With r2SCAN meta-GGA, we obtain for NiV2Se4 in C2/m a shear modulus μ of 44.5 GPa, a Young modulus of 111 GPa, a Poisson's ratio of 0.25, a D$_{calc}$ of 6.02 g/cm3, a K of 73.8 GPa and a universal anisotropic index of 0.28.
Calculations on ErBO3 in C2/c (at 600 K) with r2SCAN meta-GGA yield a frequency below which phonons contribute 50% of κ$_L$ in 100 nm grains of 68 cm-1 and a frequency below which phonons contribute 90% of κ$_L$ in 100 nm grains of 394 cm-1.
Calculations on ZnRhScY in F$\bar{4}$3m, No. 216 with r2SCAN meta-GGA yield a shear modulus μ of 27.2 GPa, a Young modulus of 74.6 GPa, a Poisson's ratio of 0.37, a D$_{calc}$ of 6.49 g/cm3, a K of 98.5 GPa and a universal anisotropic index of 0.08.
Calculations on a (010) slab of AuLaBaTe$_3$ in Cmcm, No. 63 (outermost layer Ba, subsurface 2 Te) with r2SCAN+rVV10 yield a directionally averaged tensile surface stress of -0.3 N/m.